DFT results

1. Cu2Ga3Sc (space group No. 191): PET-OMat-S (machine-learned potential) lowest optical phonon at the zone centre (negative if imaginary) -59.33 cm⁻¹
2. L1₂-ordered AgPt3, uniaxial strain ε = -1.6% along [001]: r²SCAN lowest optical phonon at the zone centre (negative if imaginary) 115.5 cm⁻¹
3. ordered Sn0.5Si0.5O2 (space group No. 65): GGA-PBEsol lowest optical phonon at the zone centre (negative if imaginary) 135.1 cm⁻¹, mean lattice thermal conductivity at 300 K 30.58 W/(m K), mean lattice thermal conductivity at 300 K with a single isotope of each element 31.86 W/(m K)
4. 2H-Se2W (space group No. 194), biaxial ε∥ = +1.5%, (0001) plane: GFN1-xTB (tight binding) lowest optical phonon at the zone centre (negative if imaginary) 21.50 cm⁻¹